Calculated properties

NiGa2O4 [P4122], at 600 K by r²SCAN+U => median free path (heat carriers) 120 nm, median speed (heat carriers) 4.1 km/s, median lifetime (heat carriers) 21 ps
Tm(SO4)(OH) [P21/c], for T = 600 K by r2SCAN meta-GGA => median free path (heat carriers) 9.4 nm, median speed (heat carriers) 2.3 km/s, median lifetime (heat carriers) 3.5 ps
PbGa2O4 [Ama2], for T = 300 K by r2SCAN meta-GGA => median free path (heat carriers) 4.0 nm, median speed (heat carriers) 1.8 km/s, median lifetime (heat carriers) 2.6 ps
CsNiPdF5 [Imma], at 300 K by r²SCAN+U => median free path (heat carriers) 1.1 nm, median speed (heat carriers) 1.6 km/s, median lifetime (heat carriers) 0.74 ps
LaScGe2O7 [C2], for T = 300 K by r2SCAN meta-GGA => median free path (heat carriers) 23 nm, median speed (heat carriers) 3.0 km/s, median lifetime (heat carriers) 6.5 ps
RuSn2 [I4/mcm], at 300 K by r2SCAN meta-GGA => median free path (heat carriers) 15 nm, median speed (heat carriers) 2.3 km/s, median lifetime (heat carriers) 6.1 ps
AsP5 [Cm], for T = 600 K by r²SCAN+rVV10 => median free path (heat carriers) 31 nm, median speed (heat carriers) 2.8 km/s, median lifetime (heat carriers) 10 ps
arupite (Ni3(PO4)2·8H2O), for T = 300 K by r²SCAN+U+rVV10 => median free path (heat carriers) 22 nm, median speed (heat carriers) 3.1 km/s, median lifetime (heat carriers) 6.2 ps
α-germanium telluride, for T = 300 K by r²SCAN+rVV10 => median free path (heat carriers) 14 nm, median speed (heat carriers) 1.7 km/s, median lifetime (heat carriers) 7.8 ps
Ca5Sn2P6 [Pbam], for T = 300 K by r2SCAN meta-GGA => median free path (heat carriers) 18 nm, median speed (heat carriers) 2.6 km/s, median lifetime (heat carriers) 6.0 ps
PdV2O6 [C2/c], for T = 600 K by r2SCAN meta-GGA => median free path (heat carriers) 2.8 nm, median speed (heat carriers) 2.7 km/s, median lifetime (heat carriers) 1.2 ps
HgCd2Se2S [Cmc21], at 300 K by r²SCAN+rVV10 => median free path (heat carriers) 20 nm, median speed (heat carriers) 1.3 km/s, median lifetime (heat carriers) 13 ps
FeAlTiO5 [Cmc21], at 600 K by r²SCAN+U => median free path (heat carriers) 35 nm, median speed (heat carriers) 4.4 km/s, median lifetime (heat carriers) 5.1 ps
bismuth phosphate [P21/m], for T = 300 K by r2SCAN meta-GGA => median free path (heat carriers) 19 nm, median speed (heat carriers) 2.3 km/s, median lifetime (heat carriers) 7.7 ps
K2AuP [Cmcm], for T = 300 K by r²SCAN+rVV10 => median free path (heat carriers) 11 nm, median speed (heat carriers) 1.5 km/s, median lifetime (heat carriers) 6.8 ps
YAgO2 [P63/mmc], at 300 K by r2SCAN meta-GGA => median free path (heat carriers) 94 nm, median speed (heat carriers) 3.1 km/s, median lifetime (heat carriers) 26 ps